[AMSET (on r2SCAN's bands)] MgCd(CN₂)₂ (space group R3̄m, no. 166), wavelength: 248, thickness: 2000, diameter: 50, bias: 3, gap: HSE06, bands: semilocal: μ_n (photodiode) = 14.3 cm2/V·s, hole drift mobility in the photodiode = 5.5 cm2/V·s
[AMSET (on r2SCAN's bands)] KZnAs (space group P6₃/mmc, no. 194), wavelength: 630, thickness: 600, diameter: 10, bias: 0.5, gap: HSE06, bands: semilocal: μ_n (photodiode) = 573.6 cm2/V·s, hole drift mobility in the photodiode = 118.8 cm2/V·s